When In1 Pd1 Sc1 Zr1 (P4mm) is calculated with r2SCAN, the absorptive part of the interband relative permittivity at 3 eV is 11 and the absorptive part of the interband relative permittivity at 5 eV is 12.
We ran r2SCAN on Li5 S4 Y1 (Immm) and found that its E_f is -1.71 eV atom⁻¹.
When Pd2InGa5 (Immm) is calculated with r2SCAN, the product of resistivity and electron mean free path along the least favourable axis is 21.6 ×10⁻¹⁶ Ω m².
When a-(SiO2)0.588(La2O3)0.176(HfO2)0.235 is calculated with r2SCAN+rVV10 (remark: a learned potential made the glass), the ε∞ is 3.23 and the static dielectric constant is 12.7.